First-principles data

Crystal; Space group; Method; Valence band effective density of states N_v at 300 K [cm⁻³]; Energy offset ΔE to the next same-spin valence band [eV]; Absolute energy difference between the majority- and minority-spin VBMs [eV]
Co₃OF₅; P1̄; r2SCAN+U; 6.6e+20; 0.08; 0.11
Cs₂TlV₃F₁₂; P1̄; r2SCAN+U; 5.3e+20; 0.00; 1.72